| compound | symmetry | case | theory | Seebeck coefficient at 300 K and a carrier concentration of 1e+18 cm⁻³ [μV/K] | Seebeck coefficient at 300 K and a carrier concentration of 1e+19 cm⁻³ [μV/K] | Seebeck coefficient at 300 K and a carrier concentration of 1e+20 cm⁻³ [μV/K] | Seebeck coefficient at 300 K and a carrier concentration of 1e+21 cm⁻³ [μV/K] |
|---|---|---|---|---|---|---|---|
| Hf2Pd2InBi | I-42d | holes | HSE06 + SOC | 572 | 374 | 183 | 50 |